Calculated properties

With DFT (r2SCAN), we obtain for Au2ZnGeS3Te in Cm (remark: doubtful: two programs disagree under PBEsol) a lattice constant c of 7.299 Å. Calculations on electrons in CuAlSiSe4 in I-4 with r2SCAN with spin–orbit coupling yield a highest power factor over relaxation time (300 K) of 10 ×10¹⁰ W/(m K² s), a highest power factor over relaxation time (600 K) of 33 ×10¹⁰ W/(m K² s) and a highest power factor over relaxation time (900 K) of 55 ×10¹⁰ W/(m K² s). Calculations on Al0.56Si0.26Hf0.18OxNy glass (N/(N+O) = 0.5) with r2SCAN+rVV10 (remark: a learned potential made the glass) yield a Cahill-Pohl minimum thermal conductivity at 300 K of 1.3 W/(m K), a Cahill-Pohl minimum thermal conductivity at high temperature of 1.6 W/(m K), a longitudinal speed of sound of 7.01 km/s and a transverse speed of sound of 3.90 km/s. Calculations on ScPd3Zn2 in Cmmm with DFT (r2SCAN) yield a unscreened plasma energy of free electrons of 4.30 eV, a least unscreened plasma energy over polarisations of 2.73 eV, a lowest plasmon of 11.57 eV, a sunlight absorbed by an opaque piece of 42 %, a daylight through a 10 nm film of 23 % and a width of hyperbolic range of 0.00 eV. Calculations on BaCuIn2 in Cmcm with DFT (r2SCAN) yield a resistivity times mean free path along worst axis of 24.8 ×10⁻¹⁶ Ω m². Calculations on Nb3Se2Te4 in P3m1 (external pressure of 2 GPa) with DFT (LDA) yield a volume of 22.9 Å³ per atom. Calculations on Sr2Ni4InSb3 in P-4m2 with DFT (r2SCAN) yield a permittivity at 633 nm (ε1) of -3.3 and a permittivity at 633 nm (ε2) of 11. With r2SCAN shifted to the HSE06 gap, we obtain for KScW2O8 in C2/c an onset of direct absorption at 1 per μm of 4.90 eV, a calculated onset above band gap of 0.21 eV, an onset of direct absorption at 10 per μm of 5.07 eV, a direct absorption at 589 nm of 0.00 per μm and an efficiency of an ideal solar cell 0.5 μm thick by direct absorption of 0.0 %. Calculations on a hexagonal MoTe2 (0001)/hexagonal MoS2 (0001) junction with r2SCAN+rVV10 yield a work of separation of 0.306 J/m², a shortest distance across of 3.64 Å and an interface dipole of -0.121 eV. With PET-OMAD-S (machine-learned potential), we obtain for KI2 in C2/m a highest zone-centre vibration of the computed cell of 153.7 cm⁻¹. Calculations on Sc2ZrN3 in Immm with hybrid DFT (HSE06) yield a density of states within about 0.2 eV of the Fermi level of 0.159 states/eV per atom. With DFT (r2SCAN), we obtain for DyNiBi in F-43m a bulk modulus of 90 GPa. With DFT (PBEsol), we obtain for Ba2HfS2Se2 in I4/mmm (-1.2% biaxial strain in the (001) plane) a volume of 27.3 Å³ per atom. With DFT (r2SCAN), we obtain for IrAg3 in Pm-3m a Drude plasma energy (mean over directions) of 5.937 eV and a resistivity times mean free path, ρλ (mean over directions) of 8.499 10⁻¹⁶ Ω m². With DFT (r2SCAN), we obtain for CsSbO3 in Fd-3m a formation energy of -1.57 eV per atom. Calculations on Sm3AuO6 in P-1 with DFT (r2SCAN) yield an electron Frohlich coupling of 4.29, an electron polaron binding of 222 meV and a mean longitudinal polar phonon of 49 meV. With DFT (r2SCAN), we obtain for Ca3Ag2Ga in P4/mmm ((100)-plane biaxial strain: -1%) a volume of 24.4 Å³ per atom. Calculations on CrFeIr2 in Pmmm with DFT (PBEsol) yield a density of states within about 0.2 eV of the Fermi level of 1.003 states/eV per atom, a mean Fermi velocity of 3.376 10⁵ m/s, a spin polarisation near the Fermi level of -1.68 %, a shear modulus (Hill average) of 171.5 GPa, a Young's modulus (Hill average) of 427.2 GPa and a largest spin moment on one atom of 2.291 μB. Calculations on NdZn5 in P6/mmm with DFT (r2SCAN) yield a plasma energy of 4.6 eV, a root mean square Fermi speed of 0.66 ×10⁶ m/s, a states of both spins at Fermi level of 0.32 per eV per atom, an electron phonon coupling lambda of 0.51, a transport electron phonon coupling of 0.49 and a phonon energy below which half of the transport coupling lies of 11 meV. Calculations on Rb2BaPuF8 in I-4m2 with r2SCAN shifted to the HSE06 gap yield an onset of direct absorption at 1 per μm of 5.92 eV, a calculated onset above band gap of 1.99 eV, an onset of direct absorption at 10 per μm of 6.02 eV, a direct absorption at 589 nm of 0.00 per μm and an efficiency of an ideal solar cell 0.5 μm thick by direct absorption of 0.0 %. Calculations on Ti3Te in Pm-3n with hybrid DFT (HSE06) yield a formation energy of -0.37 eV per atom. Calculations on NaPt(SO4)2 in C2/m with r2SCAN shifted to the HSE06 gap yield an onset of direct absorption at 1 per μm of 2.88 eV, a calculated onset above band gap of 0.16 eV, an onset of direct absorption at 10 per μm of 2.93 eV, a direct absorption at 589 nm of 0.00 per μm and an efficiency of an ideal solar cell 0.5 μm thick by direct absorption of 5.2 %. With DFT (r2SCAN), we obtain for Y2O2(SO4) in C2/c (temperature: 300 K) a lattice thermal conductivity of 4.4 W/(m K), an isotopically pure lattice thermal conductivity of 4.4 W/(m K), a lattice thermal conductivity in 100 nm grains of 3.6 W/(m K), a lattice thermal diffusivity of 1.8 mm²/s, an isochoric heat capacity of 2.46 MJ/(m³ K) and a heat capacity weighted anharmonic linewidth percent of frequency of 1.7. Calculations on La on Ba's site in BaAg2S2 in P-3m1 with r2SCAN with HSE06 band edges yield a transition level above valence band (+1/0) of 1.95 eV and a transition level below conduction band (+1/0) of 0.01 eV. Calculations on Rb2BaNpTe4 in P2/m with r2SCAN+rVV10 yield a band centre from the valence band top (filled shells, Np 5f) of -1.10 eV, an electrons per atom (filled shells, Te 5s) of 1.8, a band centre from the valence band top (filled shells, Te 5s) of -9.71 eV, an electrons per atom (filled shells, Te 5p) of 4.9 and a band centre from the valence band top (filled shells, Te 5p) of -1.30 eV. With r2SCAN+D3(BJ), we obtain for pyrite-type SiN2 (uniaxial [111] strain of +2%) an energy relative to the unstrained cell of 7.905 meV/atom and a uniaxial stress, positive in tension of 17.36 GPa. With r2SCAN and r2SCAN+rVV10, we obtain for Sr3As4 in Fdd2 a largest Pockels coefficient of 4.06 pm/V, a largest n3r of 120 pm/V and a largest n3r over the permittivity along the field of 7.57 pm/V. Calculations on RbAlP2O7 in P-1 with DFT (r2SCAN) yield an electron mass (at 4° from [11−1]) of 0.44 m_e, an electron mass (at 22° from [1−10]) of 0.54 m_e and an electron mass (at 21° from [111]) of 0.56 m_e. With DFT (r2SCAN), we obtain for LaPd2Cu in Pnma a field gradient Vzz (La) of -6.84 ×10²¹ V/m², a field gradient's asymmetry (La) of 0.02, a quadrupole coupling size (La) of 34.1 MHz, a highest NQR line (La) of 7.30 MHz, a field gradient Vzz (Pd) of 9.62 ×10²¹ V/m² and a field gradient's asymmetry (Pd) of 1. Calculations on ScHfAu2Ga2 in P-6m2 with DFT (r2SCAN) yield a states at the Fermi level of 0.49 per eV per atom. Calculations on SrCuIn2Ge in I4mm (lattice parameters set to SrAuIn2Ge values) with DFT (PBEsol) yield a density of states within about 0.2 eV of the Fermi level of 0.242 states/eV per atom, a Drude plasma energy (mean over directions) of 4.257 eV, a Drude plasma energy (in the basal plane) of 4.883 eV, a Drude plasma energy (along c) of 2.584 eV, a resistivity times mean free path, ρλ (mean over directions) of 24.48 10⁻¹⁶ Ω m² and a resistivity times mean free path, ρλ (in the basal plane) of 18.89 10⁻¹⁶ Ω m². Calculations on K2Li2RhO4 in C2/m with DFT (PBEsol) yield a formation energy of -1.45 eV per atom.